crystal & space group & theory & result \\
\hline
lead bromochloride (PbBrCl) & P3m1 & rev-vdW-DF2 & unit cell volume (3 atoms) 99.54 Å³ \\
Cd$_{6}$ZnS$_{2}$Se$_{5}$ & R3m & PET-OMat-S (machine-learned potential) & volume of the conventional unit cell (hexagonal axes) 1172 Å³; number of atoms in the cell 42 \\
MnRhZnAl$_{2}$ & I4mm & DFT-r2SCAN & conventional cell volume 136.9 Å³; number of atoms in the cell 10; volume per atom 13.69 Å³ \\
bismuth phosphide (BiP) & F$\bar{4}$3m & PBE+D3(BJ) & conventional cell volume (8 atoms) 265.3 Å³ \\
VPd2Cu & P4/mmm & DFT-r2SCAN & conventional cell volume (Z = 1) 54.31 Å³; volume per atom 13.58 Å³ \\
Sb4Te3Se3 & Pmc21 & HSE06+D3 & unit-cell volume 572.0 Å³; number of formula units Z 2; volume per atom 28.60 Å³ \\
Y$_{3}$CoGa$_{3}$Sn$_{2}$ & P$\bar{6}$2m & DFT-r2SCAN & unit-cell volume (9 atoms) 193.5 Å³ \\
WVMo$_{2}$Te$_{8}$ & P3m1 & DFT (LDA) & unit cell volume (Z = 1) 289.8 Å³ \\
Mg6TeSe5 & C2/m & PET-OMat-S (machine-learned potential) & unit cell volume 524.7 Å³; number of formula units Z 2 \\
AuAlBi & P4/nmm & DFT-r2SCAN & cell volume V (6 atoms) 131.9 Å³ \\
SrCu$_{2}$Se$_{2}$ & C2/c & PET-OMat-S (machine-learned potential) & conventional cell volume (20 atoms) 468.6 Å³ \\
LaCuNiGe$_{2}$ & I$\bar{4}$m2 & DFT-r2SCAN & unit cell volume 176.7 Å³; number of atoms in the cell 10 \\
YPd$_{2}$O$_{4}$ & I4$_{1}$/a & DFT-r2SCAN & unit cell volume 330.4 Å³; number of formula units Z 4 \\
SnSi$_{2}$ & P2/m & DFT-r2SCAN & unit cell volume 295.7 Å³; number of formula units Z 4 \\
Ba$_{2}$BiH & P4/nmm & DFT-r2SCAN & volume of the conventional unit cell 266.9 Å³; number of formula units Z 2 \\
Ta$_{2}$ZrMoC$_{4}$ & Pmmm & BEEF-vdW & unit-cell volume 91.35 Å³; number of atoms in the cell 8 \\
Zn2SnSeS3 & Cm & PET-MAD-S 1.6+D3(BJ) (machine-learned potential) & unit cell volume (Z = 2) 319.3 Å³ \\
LaI3 & P21/m & DFT-r2SCAN & volume of the unit cell (16 atoms) 714.6 Å³; volume per atom 44.66 Å³ \\
Fe$_{3}$GaSn$_{2}$ & P6/mmm & MACE-MPA-0 (machine-learned potential) & unit-cell volume (6 atoms) 102.1 Å³ \\
ordered Mg$_{0.5}$Zn$_{0.5}$Rh & Fm$\bar{3}$m & PET-OMat-S (machine-learned potential) & unit-cell volume (16 atoms) 230.8 Å³ \\
CoFe & Cmme & MACE-MPA-0 (machine-learned potential) & cell volume (Z = 4) 92.54 Å³; volume per atom 11.57 Å³ \\
PdAuIn$_{4}$ & P4/mmm & r2SCAN+D3(BJ)-ATM & unit cell volume (Z = 1) 134.0 Å³ \\
CaCo$_{2}$O$_{4}$ & Cmcm & MACE-MPA-0 (machine-learned potential) & unit cell volume 296.4 Å³; number of formula units Z 4 \\
Cu$_{3}$AgIn$_{4}$Te$_{8}$ & Cm & SevenNet-0 (machine-learned potential) & volume of the conventional unit cell (32 atoms) 1029 Å³; volume per atom 32.17 Å³ \\
NbIrCo$_{2}$ & Amm2 & SevenNet-0 (machine-learned potential) & unit cell volume (Z = 4) 211.9 Å³ \\
Ca$_{3}$PbO$_{5}$ & P$\bar{4}$3m & DFT-r2SCAN & unit cell volume (Z = 1) 146.9 Å³ \\
La$_{2}$VAlO$_{6}$ & P4/mmm & DFT-PBEsol & cell volume (Z = 1) 111.3 Å³; volume per atom 11.13 Å³ \\
Cs$_{2}$NiO$_{3}$ & C2/m & r2SCAN+U & unit cell volume (24 atoms) 543.1 Å³ \\
Sr5In6 & P-6m2 & DFT-r2SCAN & cell volume (11 atoms) 365.1 Å³; volume per atom 33.19 Å³ \\
Sn$_{2}$Ge$_{6}$SeS$_{3}$Te$_{4}$ & Pm & DFT-PBEsol & cell volume 385.9 Å³; number of formula units Z 1 \\
Co2Pt7 & P-31m & DFT-r2SCAN & volume of the conventional unit cell (Z = 1) 131.3 Å³; volume per atom 14.59 Å³ \\
BaV2O4 & Pca21 & PBE+U & conventional cell volume 386.4 Å³; number of atoms in the cell 28 \\